First-principles data

| Compound | Symmetry | Method | Remark | Result |
|---|---|---|---|---|
| Er<sub>4</sub>PtCd | F-43m | DFT (r2SCAN) | 4f moments left out | magnetic moment 0.00 μB/formula unit |
| Mn<sub>2</sub>Co<sub>4</sub>In<sub>5</sub>Ga | I4/mmm | DFT (r2SCAN) | another spin order may be lower | total magnetic moment per formula unit 10.77 μ_B |
| WReSSe3 | P3m1 | DFT (LDA) | - | magnetic moment 0.00 μB/formula unit |
| Be4ON2 | Fd-3m | DFT (r2SCAN) | - | magnetic moment 0.00 μB/formula unit |